Simulation summary

CaYAuZn [P4mm] was studied in DFT-r2SCAN, where its E_above_hull equals 50 meV per atom, its E_coh equals 3.38 eV atom⁻¹, its D(EF) equals 0.57 per eV per atom, its bare Sommerfeld coefficient equals 5.36 mJ/(mol K²), its theoretical density equals 6.93 g cm⁻³ and its ΔEf with SOC equals -0.614 eV atom⁻¹. ScNiAl4 [Cmcm, orthorhombic] was studied in DFT-r2SCAN, where its E_above_hull equals 32 meV per atom, its E_coh equals 4.37 eV atom⁻¹, its D(EF) equals 0.32 per eV per atom, its bare Sommerfeld coefficient equals 4.56 mJ/(mol K²) and its theoretical density equals 3.66 g cm⁻³. Within DFT-r2SCAN, W3Ir5 [Cmmm, orthorhombic] is found to have an E_above_hull of 88 meV per atom, an E_coh of 7.70 eV atom⁻¹, a D(EF) of 0.57 per eV per atom, a bare Sommerfeld coefficient of 10.80 mJ/(mol K²), a theoretical density of 21.35 g cm⁻³ and a ΔEf with SOC of -0.256 eV atom⁻¹. Within DFT-r2SCAN, Ca3CoC4 [C2/m, monoclinic] is found to have an E_above_hull of 84 meV per atom, an E_coh of 5.33 eV atom⁻¹, a D(EF) of 0.17 per eV per atom, a bare Sommerfeld coefficient of 3.12 mJ/(mol K²) and a theoretical density of 3.08 g cm⁻³.